| Formula | Space group | System | Method | Density of states N(E) averaged over approximately EF ± 0.4 eV [states/eV per atom] |
|---|---|---|---|---|
| Mg4PdPtCu6 | R-3m | 1/1 SL | GGA-PBEsol | 0.322 |